Simulation summary

La6MgCo2 (space group C2/m) by r²SCAN -> L* value 82, CIE 1976 a* coordinate -1, b* coordinate in CIELAB colour space 2, CIELAB chroma 3
amorphous Si73Y27 oxynitride with 48% N by r2SCAN with HSE06's shift (remark: a learned potential made the glass) -> theoretical optical band gap (Tauc) 4.661 eV, refractive index at a wavelength of 633 nm 1.919
Au6In2Sn (space group C2/m, No. 12) by r²SCAN -> imaginary part of the interband dielectric function at 0.5 eV 86, imaginary part of the interband dielectric function at 0.75 eV 49, imaginary part of the interband dielectric function at 1 eV 30, imaginary part of the interband dielectric function at 1.25 eV 24, imaginary part of the interband dielectric function at 1.5 eV 19, imaginary part of the interband dielectric function at 2 eV 18
Pb2IrF8 (space group C2/m, No. 12) by r²SCAN -> asymmetry parameter of the electric field gradient at Pb 0.99
YCuMo2O8 (space group P1, No. 1) by r2SCAN shifted to the HSE06 gap -> theoretical absorption edge offset above Eg 0.27 eV, lowest photon energy with direct absorption coefficient α_dir ≥ 10 μm⁻¹ 2.43 eV, α_dir(589 nm) 2.8 per μm, η_max of an ideal 0.5 μm thick solar cell (direct transitions only) 18.8 %
Bi2Sb2S3 (space group R-3m, No. 166) by r2SCAN+rVV10 -> 298 K rms displacement ⟨u_c²⟩^(1/2) of bismuth atoms 0.123 angstrom, u_rms,⊥c(Bi, 298 K) 0.106 angstrom, 298 K rms displacement ⟨u_c²⟩^(1/2) of antimony atoms 0.149 angstrom, u_rms,⊥c(Sb, 298 K) 0.109 angstrom, 298 K rms displacement ⟨u_c²⟩^(1/2) of sulfur atoms 0.117 angstrom, u_rms,⊥c(S, 298 K) 0.114 angstrom
NiIr2 (space group P-3m1, No. 164) by r²SCAN -> logarithmic volume derivative of the magnetic moment 4.61, inverse volume compressibility 309 GPa
BaCrS3 (space group P63/mmc, No. 194) by r²SCAN -> mean atomic volume 22.1 Å³ per atom
Bi2ZrO5 (space group Pnma, No. 62) by r2SCAN shifted to the HSE06 gap with spin–orbit coupling -> long-wavelength limit of the optical refractive index n∞ 2.61, high-frequency dielectric constant 6.80, RI at 589 nm 2.80, birefringence in the long-wavelength limit 0.186, birefringence Δn at 589 nm 0.235, lowest photon energy with direct absorption coefficient α_dir ≥ 1 μm⁻¹ 2.66 eV
BiTeOx glass (Bi:Te = 63:37) by r2SCAN+rVV10 (remark: a learned potential made the glass) -> material density 7.386 g/cm³, E 40.140 GPa, cation coordination number (mean) 4.873, bond length (mean) 2.213 angstrom, energy of formation -1.249 eV/atom
HgCd4Te5 (space group I-4) by r²SCAN -> mean atomic volume 35.2 Å³ per atom
PbFe3O(PO4)3 (space group P21/m, No. 11) by r2SCAN+U -> average Bader volume of Pb 20.9 Å³, average Bader volume of Fe 8.2 Å³, average Bader volume of P 2.8 Å³, average Bader volume of O 15.0 Å³
Rh3In (space group Pmmn), (100) surface, 9.0 Å film by r2SCAN+D3(BJ) -> electronic density of states near the Fermi level (within about 0.2 eV) 1.194 states/eV per atom
Mg14NiCrO16 (space group Pmmm) by r2SCAN+U -> CBM effective mass 2.80 mₑ
epsilon-FeSi (space group P213), V substituting for Fe, 1 in 16 by r²SCAN (remark: doubtful) -> energy of substitution -0.13 eV
Cu2MgMn3O8 (space group P4332, No. 212) by r²SCAN -> theoretical Eg 0.51 eV